Simulation summary

SevenNet-l3i5 (machine-learned potential) gives MgZnSe$_2$ (space group No. 186) a volume of the conventional unit cell of 203.1 Å³, a number of formula units Z of 2 and a volume per atom of 25.38 Å³.

r2SCAN gives La$_3$MgN (space group No. 221) a unit cell volume (Z = 1) of 139.2 Å³.

r2SCAN predicts that Ni4BeB (space group P4/nbm) has a conventional cell volume of 106.2 Å³, a number of formula units Z of 2 and a volume per atom of 8.850 Å³.

r²SCAN+rVV10 predicts that Ag2HgSn2Br6 (space group P-1) has a cell volume of 318.7 Å³, a number of formula units Z of 1 and a volume per atom of 28.97 Å³.